Simulation summary

We ran r2SCAN+rVV10 on hexagonal Mo3Se2Te4 in P-6m2, hexagonal and found that its unit-cell volume (Z = 1) is 222.0 Å³.

We ran GFN1-xTB (tight binding) on SnGe7C4 in Cm and found that its unit-cell volume (24 atoms) is 397.6 Å³.

We ran r2SCAN+rVV10 on triclinic C20Sb3O2F5 in P1, triclinic and found that its unit-cell volume is 713.4 Å³, its number of atoms in the cell is 60 and its volume per atom is 11.89 Å³.

When downeyite (SeO2) is calculated with HSE, the unit-cell volume (24 atoms) is 376.3 Å³.

When tetragonal AuSn2 in I4/mmm, tetragonal is calculated with MACE-MPA-0 (machine-learned potential), the unit-cell volume (6 atoms) is 146.7 Å³.

We ran r²SCAN on tetragonal BaCaNb4O12 in P4/mmm, tetragonal and found that its unit-cell volume is 249.1 Å³ and its number of formula units Z is 1.

When orthorhombic MgIn in Amm2, orthorhombic is calculated with PET-MAD-S 1.6 (machine-learned potential), the unit-cell volume is 91.36 Å³ and the number of formula units Z is 2.

When monoclinic ZrGeSiO6 in P2, monoclinic is calculated with GGA-PBE, the unit-cell volume (Z = 1) is 168.4 Å³ and the volume per atom is 18.71 Å³.

When TaNb2N3 in P4/mmm is calculated with HSE, the unit-cell volume (Z = 1) is 75.29 Å³.

We ran r2SCAN+D4 on Hg7O6Cl2 in P-1 and found that its unit-cell volume is 287.2 Å³ and its number of atoms in the cell is 15.

When rhombohedral Zr3N in R-3c, rhombohedral is calculated with r²SCAN, the unit-cell volume (hexagonal axes) is 438.0 Å³ and the number of atoms in the cell is 24.

We ran r2SCAN+rVV10 on monoclinic NaCuBe2O4 in C2/m, monoclinic and found that its unit-cell volume (Z = 2) is 159.2 Å³ and its volume per atom is 9.950 Å³.

When CO2 in Ima2 is calculated with GGA-PBEsol, the unit-cell volume is 222.0 Å³, the number of atoms in the cell is 24 and the volume per atom is 9.248 Å³.

We ran r2SCAN+rVV10 on monoclinic Ti2O3(SO4) in P2/c, monoclinic and found that its unit-cell volume (20 atoms) is 217.4 Å³.

When rhombohedral Cd4SeTe3 in R3m, rhombohedral is calculated with Stillinger-Weber (force field), the unit-cell volume (hexagonal axes) is 776.2 Å³, the number of formula units Z is 3 and the volume per atom is 32.34 Å³.

When cubic KPt in Pm-3m, cubic is calculated with r²SCAN, the unit-cell volume (2 atoms) is 48.64 Å³.